Computed values

formula	symmetry	theory	overall weight of one spin axis in the VB-edge spin texture with the HSE06 hybrid functional [%]	HSE06 spin-splitting energy ΔE at the CBM [meV]	CBM k-linear spin-splitting strength (HSE06+SOC) [eV Å]	Rashba contribution to the spin texture at the conduction band edge (HSE06) [%]	HSE06 VBM valley splitting [meV]	HSE06 lowest direct band gap minus fundamental band gap, both including spin–orbit coupling [eV]
MgHgCd2Se4	I-42m, #121	HSE06 with spin-orbit coupling	50	0.000	0.02	0.00	0.000	0.00